Simulation summary

1. BiSnCu2In (C2/m): DFT-r2SCAN volume 21.9 Å³/atom
2. PtSr2 (Fm-3m): r2SCAN+rVV10 volume 32.5 Å³/atom
3. Ti2MnAg (P4/mmm): DFT-r2SCAN volume 15.1 Å³/atom
4. Ga4PN2Sb (P-4m2): DFT-HSE06 volume 17.1 Å³/atom
5. Rh2IrTa3Zr6 (Cmmm): HSEsol volume 18.5 Å³/atom
6. CuNb2 (P4/nmm): DFT-r2SCAN volume 16.1 Å³/atom
7. AlYCa2 (P4mm): DFT-r2SCAN volume 32.2 Å³/atom
8. Ti2MnRh (Fm-3m): DFT-r2SCAN volume 13.8 Å³/atom